r2SCAN+rVV10 run on rhombohedral NaNpSeS (R3m) finished: VB1–VB2 splitting in the spin channel of the VBM = 0.30 eV
r2SCAN meta-GGA run on monoclinic Sr₂LaNpO₆ (P2₁/c) finished: VB1–VB2 splitting in the spin channel of the VBM = 0.00 eV
r2SCAN+U+rVV10 run on monoclinic CsTl₂TiBr₆ (C2/m) finished: VB1–VB2 splitting in the spin channel of the VBM = 0.98 eV
r2SCAN+U+rVV10 run on cubic Na₆MnI₂Br₆ (Fm3̄m) finished: VB1–VB2 splitting in the spin channel of the VBM = 0.03 eV
r2SCAN+U run on La3BiMn8O20 (Pm) finished: VB1–VB2 splitting in the spin channel of the VBM = 0.00 eV
r2SCAN meta-GGA run on scheelite-type KOsO₄ finished: VB1–VB2 splitting in the spin channel of the VBM = 2.95 eV
r2SCAN+U run on monoclinic Li₅V(PO₄)₂F₂ (P2₁/c) finished: VB1–VB2 splitting in the spin channel of the VBM = 0.00 eV, absolute energy difference between the majority- and minority-spin VBMs = 0.13 eV
r2SCAN+rVV10 run on cubic Zn₃MnTe₄ (P4̄3m) finished: VB1–VB2 splitting in the spin channel of the VBM = 0.00 eV
r2SCAN+U run on triclinic TlMn(BO₃)₂ (P1̄) finished: VB1–VB2 splitting in the spin channel of the VBM = 0.76 eV
r2SCAN+U run on triclinic Fe₆O₅F₇ (P1) finished: VB1–VB2 splitting in the spin channel of the VBM = 0.88 eV, absolute energy difference between the majority- and minority-spin VBMs = 1.10 eV
r2SCAN+U run on MnTiTeO6 (P-31c) finished: VB1–VB2 splitting in the spin channel of the VBM = 0.10 eV
r2SCAN meta-GGA run on trigonal KPdCr₂O₈ (P3̄) finished: VB1–VB2 splitting in the spin channel of the VBM = 0.90 eV
r2SCAN+rVV10 run on monoclinic Rb₂USb₂Se₆ (C2/m) finished: VB1–VB2 splitting in the spin channel of the VBM = 0.00 eV
r2SCAN+rVV10 run on hexagonal Cs₃Nb₂Br₉ (P6₃/mmc) finished: VB1–VB2 splitting in the spin channel of the VBM = 0.00 eV
r2SCAN meta-GGA run on AuRhTeO6 (P-31c) finished: VB1–VB2 splitting in the spin channel of the VBM = 0.17 eV
r2SCAN+U+rVV10 run on triclinic ZnMnIn₂Br₆ (P1) finished: VB1–VB2 splitting in the spin channel of the VBM = 0.01 eV